Calculated properties

Task: estimate the r2SCAN meta-GGA result for Y2NiGa3 intermetallic [P3m1].
Answer: cell volume per atom 19.6 Å³/atom

Task: estimate the r²SCAN+U+rVV10 result for vivianite-type Co3(PO4)2·8H2O.
Answer: formation enthalpy -1.43 eV/atom